First-principles data

Compound	Symmetry	System	Theory	Tensile surface stress averaged over directions [N/m]
(001) Ge2InSr5 surface	I4/mcm, No. 140	terminated by half a layer of In over 2 Sr	r2SCAN	-0.2
(10-11) Bi2Pb2Te5 surface	P-3m1, No. 164	terminated by half a layer of Te over Te and Te	r²SCAN+rVV10	0.9
(100) MgO6Ru2 surface	P4_2/mnm, No. 136	terminated by 2 O over O	r2SCAN	0.1
(010) F5GeSe2 surface	C2/m, No. 12	terminated by F5GeSe2 over F5GeSe2	r²SCAN+rVV10	-0.2
(131) Au3BaCa surface	Cmcm, No. 63	terminated by 2 Au over CaAu	r2SCAN	0.5
CaAu5	F-43m	(100) surface, ending in half a plane of Au over 2 Au	r2SCAN	1.3
(011) Au4La3Zn4 surface	Immm, No. 71	terminated by LaZn over Au	r2SCAN	0.5
(110) Ba2LiN surface	P4_2/nmc, No. 137	terminated by LiBa over N	r²SCAN+rVV10	0.3
Y2Ir5B4	Fmmm	(010) surface, ending in half a plane of Y2Ir over 2 B	r2SCAN	1.4